First-principles data

[r2SCAN] V2AgF11 in I4/mcm: average Bader volume per Ag atom = 19.6 Å3, average Bader volume per V atom = 5.8 Å3, average Bader volume per F atom = 14.0 Å3
[r2SCAN+rVV10] In2Ba4Te2S5 in P4/mbm, calculated at 600 K: lattice thermal conductivity κL = 0.75 W m-1 K-1, lattice contribution to thermal conductivity in the isotopically pure limit = 0.75 W m-1 K-1, lattice thermal conductivity including grain-boundary scattering (100 nm grains) = 0.64 W m-1 K-1, lattice component of thermal diffusivity = 0.54 mm²/s, heat capacity at constant volume (Cv) = 1.38 MJ/(m³ K), anharmonic linewidth/frequency (heat-capacity-weighted, %) = 5.3
[r2SCAN] ZnZr12Mg3 in P4/mmm: electronic density of states at the Fermi level N(EF) = 0.90 per eV per atom
[r2SCAN] MgCrO4 (magnesium chromate) in Cmcm: GH = 48.10 GPa, aggregate Young's modulus Y (VRH) = 118.3 GPa, ν (Hill average) = 0.230, polycrystalline longitudinal sound velocity = 6.525 km s⁻¹, isotropic aggregate VS = 3.865 km s⁻¹, Debye temperature (elastic) = 555.8 K
[r2SCAN] Al6YCa in Pmm2: ε2 at 3 eV excluding the intraband (Drude) term = 17, ε2 at 5 eV excluding the intraband (Drude) term = 5.4
[SOGGA] ErSF in P4/nmm (remark: not the ground state; doubtful: it includes the strain energy of another functional's geometry): E_f = -2.8 eV per atom
[r2SCAN] In2TeO6 (indium tellurate) in P321, NSP calculation: E_f = -1.6 eV per atom
[r2SCAN+rVV10] TlNiUTe3 in Cmcm: highest spin moment in any atom-centred sphere = 2.16 Bohr magnetons, energy change from the most favourable altermagnetic order to the most favourable competing order = -30 meV per magnetic atom
[r2SCAN] Ca4N2HBr in R-3m: bulk elastic modulus = 58 GPa
[rev-vdW-DF2] LiSbS2 in Pnma: ρ = 3.62 g cm⁻³, decomposition energy (negative if stable) = -12 meV per atom
[r2SCAN] PoGa2S4 in I4/m, under biaxial strain of +1.2% in the (001) plane (remark: without LO-TO splitting): highest phonon wavenumber at q = 0 (without LO–TO splitting) = 401 cm⁻¹
[r2SCAN] Ir2TiCaSi in I-4m2: shear modulus = 37.9 GPa, modulus of elasticity in tension = 105 GPa, Poisson ratio = 0.38, ρ = 9.26 g cm⁻³, hydrostatic bulk modulus = 145 GPa, universal anisotropy index A^U = 0.72
[r2SCAN] PtZrMg2 in Cmcm: E_f = -0.6 eV per atom
[r2SCAN+rVV10] TiTaSe4 in P2/m: bulk elastic modulus = 39 GPa
[WC] Sn2Pd5Ag5 in Pmmm, Pmmm-ordered, unlike-pair fraction 33%: computed bandgap = 0.0 eV
[PBEsol+DMFT at 600 K with a fixed double counting, paramagnetic] YFe5B2 in Immm: DMFT bandgap Eg in the PM phase = 0.0 eV, DMFT mass enhancement = 3.17, DMFT Sommerfeld coefficient Cel/T per formula unit = 132.2 mJ/(mol K²), largest equal-time local moment along one axis in DMFT = 2.15 Bohr magnetons, max. long-lived local moment mz (DMFT, PM phase) = 1.38 Bohr magnetons
[r2SCAN] Rh2MoV in P4/mmm: E_f = -0.3 eV per atom
[HSE06] GaAlPBi in Pmm2: CBM effective mass = 0.05 mₑ
[r2SCAN] Y6P2SeS3 in C2/m: Y 4d PDOS at EF (states/eV/Y atom) = 0.52, P 3p PDOS at EF (states/eV/P atom) = 0.062, Se 4p PDOS at EF (states/eV/Se atom) = 0.059, S 3p PDOS at EF (states/eV/S atom) = 0.058
[r2SCAN] LiGeTaO5 in P2_1/c, calculated at 300 K: ω at 50% κph accumulation = 63 cm⁻¹, ω at 90% κph accumulation = 157 cm⁻¹
[r2SCAN] Mn2AgS4 in Fd-3m: real part of the dielectric function at 633 nm = 3.4, imaginary permittivity ε″ at 633 nm = 6.9
[r2SCAN] Ho2SiO4Se in Pbcm: C44 = 64.4 GPa, C55 = 56.7 GPa, C66 = 74.6 GPa
[HSE06 with spin–orbit coupling] Al4CdAs4S in R3m, n-type carriers: Seebeck coefficient at 300 K and a carrier concentration of 1e+18 cm⁻³ = -472 μV K⁻¹, Seebeck coefficient at 300 K and a carrier concentration of 1e+19 cm⁻³ = -277 μV K⁻¹, Seebeck coefficient at 300 K and a carrier concentration of 1e+20 cm⁻³ = -112 μV K⁻¹, Seebeck coefficient at 300 K and a carrier concentration of 1e+21 cm⁻³ = -24 μV K⁻¹
[r2SCAN] UGe2 (uranium digermanide) in Cmmm: average Bader volume per U atom = 21.1 Å3, average Bader volume per Ge atom = 21.3 Å3
[r2SCAN] LaOS in I4/mmm: first-order pressure coefficient of the electronic gap = 23.9 meV/GPa, computed band gap volume deformation potential = -1.78 eV, computed dE_g^dir/d ln V = -1.78 eV, hydrostatic bulk modulus = 74.5 GPa
[r2SCAN+U] BaNiO2 in Cmcm, at 300 K: median speed of heat-carrying phonons along the highest-κ direction = 3.6 km s⁻¹, median lifetime of phonons carrying heat along the best-conducting direction = 2.2 ps
[Boltzmann equation in r2SCAN] Nd2Ta2O7Cl2 in C2/m: Wigner coherence term as a fraction of the total lattice thermal conductivity at 300 K (r2SCAN, Boltzmann transport) = 5.20 %, κph anisotropy (most conductive over least conductive direction) at T = 300 K in r2SCAN = 2.89, κ_lat along the lowest-conductivity axis (T = 300 K, r²SCAN) = 3.74 W m-1 K-1, average frequency-normalised phonon broadening at 300 K at the r2SCAN level = 1.7 %, direction-averaged lattice contribution to the thermal conductivity at 300 K from Boltzmann transport theory at the r2SCAN level = 6.41 W m-1 K-1
[PBEsol] TiTa4Mo in C2/m: density of states within about 0.2 eV of the Fermi energy = 1.312 states/eV per atom, GH = 64.26 GPa, aggregate Young's modulus Y (VRH) = 174.0 GPa, ν (Hill average) = 0.354, polycrystalline longitudinal sound velocity = 4.484 km s⁻¹, isotropic aggregate VS = 2.133 km s⁻¹
[HSE06] K3BAs2 in C2/c: computed bandgap = 2.0 eV
[r2SCAN] TaCa2TlO6 in R3: CBM effective mass = 0.71 mₑ
[r2SCAN] CrB-type SrGe in Cmcm: reflection dip wavelength λ_dip = 470 nm, dip reflectance = 40 %
[PBEsol+DMFT at 600 K with a fixed double counting] Tl2ScTiTe4 in P2/m, double counting: fixed, kelvin: 600: magnetic-ion contribution to the states at the poorer edge of the DMFT gap (0 if there is no gap or a wide band sets it) = 0.00 %